First-principles data

At the r2SCAN level, tetragonal Ti12IrIn3 (space group No. 123) shows a states at Fermi level with spin-orbit coupling of 0.76 per eV per atom.
At the HSE06 level, In4PNSb2 (space group R3m) shows a formation energy of 0.10 eV/atom.
According to r2SCAN, Sr3CuGe2 (space group Pnma) has a states at the Fermi level per eV per atom of its element (Sr 4d) of 0.31, a states at the Fermi level per eV per atom of its element (Cu 3d) of 0.24, a states at the Fermi level per eV per atom of its element (Ge 4s) of 0.010 and a states at the Fermi level per eV per atom of its element (Ge 4p) of 1.06.
At the r2SCAN level, orthorhombic IrPt2Zn3 (space group No. 65) shows a states at the Fermi level per eV per atom of its element (Ir 5d) of 0.24, a states at the Fermi level per eV per atom of its element (Pt 5d) of 0.12 and a states at the Fermi level per eV per atom of its element (Zn 3d) of 0.009.